Within PBEsol+Gutzwiller, orthorhombic V3Mn4Al in No. 47 (bands: pbesol) is found to have a mass enhancement by the Gutzwiller approximation of 1.22, an electronic heat capacity coefficient γ by the Gutzwiller approximation, per formula unit of 27.8 mJ/(mol K²) and a root-mean-square local moment along one axis by the Gutzwiller approximation, on the most magnetic site of 1.87 μB.